formula; space group; functional; remark; result
orthorhombic SrTaCrB6; Imm2, #44; DFT-r2SCAN; -; total magnetic moment per formula unit 0.00 μB
defect chalcopyrite CdIn2Te4; I-4; r2SCAN+rVV10; -; total magnetic moment per formula unit 0.00 μB
monoclinic Ba2Mg3H10; C2/m, #12; DFT-r2SCAN; -; total spin moment per formula unit 0.00 μB
orthorhombic RbNiH; Cmcm, #63; DFT-PBEsol; -; magnetic moment 0.07 μB per formula unit
BiMoO4; P21/c; DFT-r2SCAN; -; net magnetic moment 1.00 μB per formula unit
orthorhombic Si64C; Cmm2, #35; DFT-r2SCAN; -; magnetic moment per formula unit 0.00 μB
triclinic CoAl7Si8O28; P1, #1; DFT-r2SCAN; the magnetic order is undecided; total spin moment 4.00 μB/formula unit
rhombohedral Ca2PdTe; R-3m, #166; r2SCAN+rVV10; -; total spin moment 0.00 μB/formula unit